Compound, Space group, System, Functional, Result
CdZn7Se8, F-43m, "Li at the Zn position (Li_{Zn}), Wyckoff site 4b, x = 0.5, y = 0.5, z = 0.5", r2SCAN with HSE06 band edges, trap level Et − Ev (0/−) 0.12 eV; trap depth Ec − Et (0/−) 2.09 eV
α-quartz SiO2, P3221, Ga-Ga pair (Ga_{Si}–Ga_{Si}), PBE0, trap level Et − Ev (0/−) 1.82 eV; trap level Et − Ev (−/2−) 3.78 eV